Calculated properties

1. Zn$_2$HgBeMg$_2$Te$_6$ (#5): HSE12s unit cell volume (24 atoms) 724.9 Å³